First-principles data

Within r²SCAN+U, CuNiMnO4 [Imma, #74] is found to have a net magnetic moment of 0.00 μB per formula unit.
Within r²SCAN, ReNi4 [I4/m, #87] is found to have a magnetic moment of 0.00 μB per formula unit.
manganese(III) oxide [Pbca, #61] was studied in r²SCAN+D3 (remark: in its own antiferromagnetic order), where its net magnetic moment per formula unit equals 0.00 μB.
HfGeO4 [I41/amd] was studied in r²SCAN, where its net moment per formula unit equals 0.00 μB.
Within r²SCAN+rVV10, SbTe3 [C2/m] is found to have a total magnetic moment per formula unit of 0.00 μB.
Within GGA-PBEsol, Nb12AlSiSb2 [Fm-3, #202] is found to have a net magnetic moment per formula unit of 0.00 μB.
Within GGA-PBEsol, Li10Rh2H7 [P-3m1, #164] is found to have a net moment of 0.00 μB/formula unit.
Within SCAN, TiAu2 [I4/mmm, #139] (remark: in its own antiferromagnetic order) is found to have a net moment per formula unit of 0.00 μB.